* monoclinic CaGa2O4: r2SCAN shifted to the HSE06 gap principal refractive index at 589 nm (7° from a) 1.76, real part of the refractive index for E ∥ b at 589 nm 1.79, RI at 589 nm (close to the ab-plane normal) 1.80; vs experiment: CaGa2O4 (phase not stated): refractive index = 1.751 (at 589 nm, least principal value)
* triclinic Cs2TiP4O13 (P-1, No. 2): r²SCAN modulus of elasticity in shear 18.4 GPa, Young's modulus 45.2 GPa, negative ratio of transverse to axial strain 0.23, calculated density 3.36 g cm⁻³, bulk modulus B 24.9 GPa, universal elastic anisotropy index 2.1
* monoclinic ThIBr (P2_1/m, No. 11): r2SCAN+rVV10 quadrupole asymmetry parameter for bromine 0.33
* monoclinic MnTiVTe4 (Cm, No. 8): PET-OMat-S (machine-learned potential) (remark: not the ground state) shear modulus (VRH average) 25.42 GPa, isotropic Young's modulus in the Voigt–Reuss–Hill (VRH) scheme 61.79 GPa, Poisson's ratio (Voigt–Reuss–Hill average) 0.215, polycrystalline longitudinal sound velocity 3.310 km/s, transverse wave speed cT in a polycrystalline solid 1.993 km/s, θD from elastic constants 225.6 K
* trigonal Ag2InGaO4 (P-3m1, No. 164), silver on the indium site (Ag_In): HSE06 ε(0/+) − Ev 0.09 eV, Ec − ε(0/+) 1.66 eV, ε(−/0) − Ev 1.22 eV, Ec − ε(−/0) 0.53 eV
* Sr2MnN2 (C2/m): r²SCAN modulus of elasticity in shear 37.0 GPa, Young's modulus 93.6 GPa, negative ratio of transverse to axial strain 0.26, calculated density 4.71 g cm⁻³, bulk modulus B 65.2 GPa, universal elastic anisotropy index 0.36
* Cu3CoS4 (I-42m): r²SCAN Co-site Vzz -1.53 ×10²¹ V/m², quadrupole asymmetry parameter for cobalt 0.00, Co NQCC (absolute value) 15.5 MHz, max. NQR freq. (Co) 3.32 MHz, S-site Vzz -0.57 ×10²¹ V/m², quadrupole asymmetry parameter for sulfur 0.77
* TiFeIrAl (F-43m), Al vacancy, in the growth that favours it most: r2SCAN with HSE06 band edges formation energy at the VBM for charge state 0 5.03 eV, formation energy at the VBM for charge state -1 5.03 eV, formation energy at the VBM for charge state -2 5.05 eV, formation energy at the VBM for charge state -3 5.08 eV